With PBE, we obtain for In2GaP3 in No. 119 a unit cell volume of 294.0 Å³, a number of formula units Z of 2 and a volume per atom of 24.50 Å³.
Calculations on Ti3RhN in No. 63 with PBEsol yield a unit cell volume of 261.6 Å³ and a number of atoms in the cell of 20.